Computed values

Within DFT (r2SCAN), monoclinic Rh6SiB3 (space group #11) is found to have a Rh-4d N(EF) per eV per Rh atom of 0.82, a Si-3p N(EF) per eV per Si atom of 0.16 and a B-2p N(EF) per eV per B atom of 0.095.
Within DFT (r2SCAN), orthorhombic Ta3NbMn4 (space group #47) is found to have a Ta 5d orbital occupancy per atom of 4.0, a tantalum 5d band centre (filled states only, Fermi level at zero) of -2.83 eV, a Nb 4d orbital occupancy per atom of 4.3, a niobium 4d band centre (filled states only, Fermi level at zero) of -2.80 eV, a Mn 3d orbital occupancy per atom of 6.0 and a manganese 3d band centre (filled states only, Fermi level at zero) of -1.91 eV.
orthorhombic Tl2PdICl3 (space group #38) was studied in r2SCAN+rVV10 shifted to the HSE06 gap, where its long-wavelength refractive index equals 2.13, its high-frequency dielectric constant ε∞ equals 4.53, its real refractive index (589 nm) equals 2.25, its optical birefringence (λ → ∞) equals 0.197, its optical anisotropy Δn (589 nm) equals 0.272 and its direct absorption onset at α = 1 μm⁻¹ equals 2.59 eV.
The (001) surface of AgScS2 (space group I41/amd) was studied in DFT (r2SCAN), where its γ_surf equals 0.5 J m⁻².
Within r2SCAN, Reuss's bound at 300 K, BaMgF4 (space group Cmc21) is found to have a Reuss bulk modulus KR at room temperature (r2SCAN) of 55.6 GPa. Experiment gives it a bulk modulus of 60.65 GPa (orthorhombic, 293 K, adiabatic, Hill average of single-crystal constants, ultrasonic pulse).
orthorhombic SrAg2GeSe4 (space group #23) was studied in r2SCAN+SOC (remark: The undoped crystal's own electrons and holes change the coefficient by 10 μV/K or more up to 10¹⁹ per cm³ at 600 K and up to 10¹⁹ at 900 K, and the second set's often at heavier doping and lower temperature too. Those values hang on the gap, and on giving electrons and holes the same relaxation time. r2SCAN usually makes a gap too narrow. HSE06 gives these bands a gap of 0.73 eV), where its thermoelectric power of the undoped crystal parallel to the a axis at room temperature equals 86 μV/K, its thermoelectric power of the undoped crystal parallel to the a axis at 600 K equals 21 μV/K, its thermoelectric power of the undoped crystal parallel to the a axis at 900 K equals 5 μV/K, its Seebeck coefficient Sb of the undoped material at room temperature equals 121 μV/K, its Seebeck coefficient Sb of the undoped material at 600 K equals 63 μV/K and its Seebeck coefficient Sb of the undoped material at 900 K equals 55 μV/K.
KNpO3 (space group Pnma) was studied in DFT (r2SCAN), where its energy above the convex hull equals 18 meV/atom, its cohesive energy (E_coh) equals 5.74 eV/atom, its crystal density equals 6.79 g/cm³ and its heat of formation with spin-orbit effects included equals -3.026 eV/atom.
Within PBEsol+DMFT, monoclinic Mg4MnNi7 (space group #10) (far pair) is found to have a largest long-lived d-shell local moment in the paramagnetic state of 3.193 Bohr magnetons and a highest instantaneous on-site magnetic moment of the d electrons of 3.394 Bohr magnetons.
Within DFT (r2SCAN), cubic MgAgP (space group #216) (at 300 K) is found to have a 50% thermal conductivity accumulation frequency of 37 cm-1 and a 90% thermal conductivity accumulation frequency of 169 cm-1.
trigonal CaZnCoF6 (space group #163) (at 300 K) was studied in r2SCAN+U, where its wavenumber below which modes carry 50% of the heat in a polycrystal with 100 nm grains equals 76 cm-1 and its wavenumber below which modes carry 90% of the heat in a polycrystal with 100 nm grains equals 205 cm-1.
Within r2SCAN+rVV10, monoclinic Li3PrPm2Te6 (space group #12) is found to have an average Bader charge of Li of 0.91 e, an average Bader charge of Pr of 1.76 e, an average Bader charge of Pm of 1.75 e and an average Bader charge of Te of -1.33 e.
Hole carriers in trigonal CdZn3O4 (space group #156) was studied in HSE06+SOC, where its Seebeck coefficient S at T = 600 K and doping concentration 1e+18 cm⁻³ equals 730 μV/K, its Seebeck coefficient S at T = 600 K and doping concentration 1e+19 cm⁻³ equals 531 μV/K, its Seebeck coefficient S at T = 600 K and doping concentration 1e+20 cm⁻³ equals 333 μV/K and its Seebeck coefficient S at T = 600 K and doping concentration 1e+21 cm⁻³ equals 141 μV/K.
tetragonal Ta4Mo (space group #87) was studied in DFT (r2SCAN), where its mean atomic volume equals 18 Å3/atom.
non-crystalline La2O3-doped SiO2 (20.5 mol% La2O3) was studied in r2SCAN+rVV10 (remark: a learned potential made the glass), where its mass per unit volume equals 3.899 g/cm³, its elastic modulus (E) equals 75.8 GPa, its mean cation coordination number equals 5.03, its average bond length equals 2.046 Å and its energy of formation equals -3.28 eV/atom.
hexagonal TiN (space group #187) was studied in DFT (PBEsol), where its lowest optical phonon frequency at Γ (imaginary shown as negative) equals 509.8 cm-1.
Within PBEsol+DMFT, monoclinic FeSe4 (space group #12) is found to have a largest long-lived d-shell local moment in the paramagnetic state of 0.265 Bohr magnetons, a highest instantaneous on-site magnetic moment of the d electrons of 1.552 Bohr magnetons and a mass enhancement factor of 1.303.
cubic ScN was studied in hybrid DFT (HSE06), where its computed band gap Eg equals 0.9 eV. Measurements on it find a band gap of 0.9 eV.
cubic La3Y2Ga3O12 (space group #230) was studied in r2SCAN shifted to the HSE06 gap, where its direct absorption onset at α = 10 μm⁻¹ equals 6.69 eV, its direct-transition absorption coefficient α(589 nm) equals 0.00 per μm and its theoretical maximum power conversion efficiency of a 0.5 μm thick solar cell from direct absorption equals 0.0 %.
Within DFT (r2SCAN), rhombohedral BaCa2Mg2Sn2 (space group #166) is found to have a DOS at EF of 0.20 per eV per atom.
orthorhombic MgAg5Hg2 (space group #55) was studied in r2SCAN+rVV10, where its total magnetic moment per atom equals 0.0 μ_B/atom.
Sr4Bi11 (space group P-1) was studied in r2SCAN+rVV10, where its total DOS at the Fermi energy calculated with SOC equals 0.55 per eV per atom.
Pd2Cu5Ag2 (space group C2/m) was studied in DFT (r2SCAN), where its average Bader charge of Pd equals -0.31 e, its average Bader charge of Cu equals 0.14 e and its average Bader charge of Ag equals -0.04 e.
rhombohedral HgSiF6 (space group #148) was studied in DFT (r2SCAN), where its lowest optical phonon frequency at Γ (imaginary shown as negative) equals 113.4 cm-1.
The (110) surface plane of monoclinic Ag2Ga2TeS3 (space group #5) was studied in r2SCAN+rVV10, where its γ_surf equals 0.5 J m⁻².